Calculated properties

Within DFT (r2SCAN), Ba3Pt3In [C2/m, #12] is found to have an electric field gradient V_zz at In of 2.52 ×10²¹ V/m², an In-site field-gradient asymmetry parameter of 0.61, an unsigned quadrupole coupling constant (QCC) of In of 47.1 MHz and a highest NQR transition frequency for In of 7.60 MHz.
Zr2Co2Ni [C2/c, #15] was studied in DFT (r2SCAN), where its ρλ figure of merit along the worst transport axis equals 30.2 ×10⁻¹⁶ Ω m².
Within DFT (r2SCAN), Ba2Pd3GaSn4 [P-4m2, #115] is found to have a hyperbolic window width of 0.00 eV and an average interband contribution to Im(ε) in the 800–2500 nm range of 36.
Within DFT (r2SCAN), BiO2 [Pmc2_1, #26] (remark: signs depend on the cell's orientation) is found to have a piezoelectric strain tensor component d15 of -4.8 pC/N, a piezoelectric strain tensor component d24 of 22.1 pC/N, a piezoelectric strain tensor component d31 of -1.4 pC/N, a piezoelectric strain tensor component d32 of 8.9 pC/N and a piezoelectric strain tensor component d33 of -9.8 pC/N.